Simulation summary

With DFT (r2SCAN), we obtain for CsLi2In2Sn2 (space group R-3m) a magnetic moment per formula unit of 0.00 μB.
Calculations on Cu$_{2}$IO$_{6}$ (space group #5) with r2SCAN+rVV10 yield a total magnetic moment of 1.00 μB per formula unit.
With r2SCAN+rVV10, we obtain for SrMg$_{2}$N$_{2}$ (space group #164) a magnetic moment per formula unit of 0.00 μB.
Calculations on SrCrTeO6 (space group Cc) with r2SCAN+U yield a magnetic moment of 0.00 μB/formula unit.